LiSc3Al3Ge2 (space group No. 189) by PBEsol → cell volume (Z = 1) 154.4 Å³
CaAl6 (space group No. 221) by r2SCAN → volume of the unit cell 228.3 Å³, number of atoms in the cell 7
AlPO4 (space group No. 4) by PBE → cell volume 194.0 Å³, number of formula units Z 2
Cu2SiS3 (space group Imm2) by LDA → volume of the unit cell 200.3 Å³, number of formula units Z 2
La3Cu7Pd2 (space group No. 166) by PET-OMat-S (machine-learned potential) → volume of the conventional unit cell (hexagonal axes) 637.4 Å³, number of atoms in the cell 36
Zr2SbO6 (space group No. 9) by r2SCAN → conventional cell volume 872.6 Å³, number of formula units Z 8
Sr2Ti3O8 (space group C2/m) by r2SCAN → conventional cell volume (Z = 2) 346.1 Å³
AgNbO3 (space group No. 12) by r2SCAN → unit-cell volume 642.4 Å³, number of formula units Z 8
ordered Cd0.6Zn0.4S0.2Te0.8 (space group No. 160) by Stillinger-Weber (force field) → cell volume (hexagonal axes) 892.9 Å³, number of atoms in the cell 30
LuZr2As3 (space group No. 69) by r2SCAN → unit cell volume (168 atoms) 3538 Å³
GaTaO4 (space group No. 65) by SevenNet-l3i5 (machine-learned potential) → volume of the conventional unit cell 135.6 Å³, number of atoms in the cell 12
NbPd6Sn (space group No. 123) by r2SCAN → unit cell volume 125.4 Å³, number of atoms in the cell 8, volume per atom 15.67 Å³